Simulation summary

With HISS, we obtain for monoclinic Mo3S4SeTe (space group Cm) (at 6 GPa) a calculated E_gap of 1.1 eV.

With HSE06, we obtain for rhombohedral LaSeTeY (space group R3m) a calculated E_gap of 0.0 eV.

Calculations on Na2PtO3 (space group Fddd) with r²SCAN yield a calculated E_gap of 2.0 eV.

With HSE06, we obtain for monoclinic La2O7SrW (space group P2_1/c) a calculated E_gap of 4.5 eV.

With HSE06, we obtain for tetragonal As2CaCdCs2 (space group P-4m2) a calculated E_gap of 1.4 eV.

Calculations on MnIn(BO3)2 (space group P-1) with HSE06 yield a calculated E_gap of 3.1 eV.

With HSE06, we obtain for triclinic Li3MnSe6Ti2 (space group P-1) a calculated E_gap of 1.2 eV.

With HSE06, we obtain for tetragonal Eu2H4Pt (space group I4/mmm) a calculated E_gap of 0.5 eV.

With GW (G0W0 from r2SCAN), we obtain for rhombohedral Ag3SSe3V (space group R3m) a calculated E_gap of 1.6 eV.

Calculations on orthorhombic CoGe4Hf2TiV4 (space group Amm2) (at 15 GPa) with HSE06 yield a calculated E_gap of 0.0 eV.

Calculations on monoclinic Cd2CuNpO6 (space group C2/m) with HSE06 yield a calculated E_gap of 2.9 eV.

Calculations on monoclinic F6In2Zr (space group C2/m) with r2SCAN+rVV10 yield a calculated E_gap of 2.7 eV.

With r²SCAN, we obtain for triclinic AlCu2InS2Te2 (space group P1) a calculated E_gap of 1.0 eV.

With PBE0, we obtain for orthorhombic AuCsHgSeTe (space group Aem2) (superlattice, 1/1 stacking) a calculated E_gap of 2.6 eV.

With HSE06, we obtain for trigonal BiIn2NiPd (space group P3m1) ((10-10) biaxial strain, ε = +2.25%) a calculated E_gap of 0.0 eV.

With HSE12s, we obtain for monoclinic NiV (space group P2_1/m) a calculated E_gap of 0.0 eV.

Calculations on monoclinic CoFeS4 (space group P2_1/c) with HSE06 yield a calculated E_gap of 0.6 eV.

With r²SCAN, we obtain for tetragonal Ir2MnV (space group P4/mmm) (remark: doubtful) a calculated E_gap of 0.0 eV.

Calculations on orthorhombic B15Na (space group Imma) (geometry: r2SCAN) with HSE06 with spin-orbit coupling yield a calculated E_gap of 0.5 eV.

Calculations on tetragonal Ag9Al2Sr (space group I4_1/amd) with r²SCAN yield a calculated E_gap of 0.0 eV.

Calculations on monoclinic Dy2Li3Se6Tm (space group C2/m) with HSE06 (remark: 4f levels left out) yield a calculated E_gap of 2.4 eV.

Calculations on orthorhombic beryllium bromide (BeBr2) (space group Ibam) with LDA yield a calculated E_gap of 4.9 eV.

With HSE06, we obtain for orthorhombic GeLiNbO5 (space group Pnma) a calculated E_gap of 5.3 eV.

Calculations on WCl5 (space group C2/m) with HSE06 yield a calculated E_gap of 1.4 eV.